Simulation summary

Within r2SCAN + spin-orbit coupling, thallium fluoroberyllate (Pnma) is found to have a valence-band spin splitting of 0.00 meV, a valence-band spin-splitting coefficient α of 0.00 eV Å, a conduction-band spin splitting of 0.00 meV and a conduction band spin splitting parameter αc of 0.00 eV Å.

the strontium zirconate–KTa₀.₅Nb₀.₅O₃ heterointerface, coherently strained to (001)-oriented SrZrO₃ was studied in a dielectric-dependent hybrid + spin-orbit coupling, where its valence band offset Ev(first layer) − Ev(second layer) equals -0.683 eV, its theoretical bandgap of the first layer equals 5.93 eV and its theoretical bandgap of the second layer equals 3.05 eV.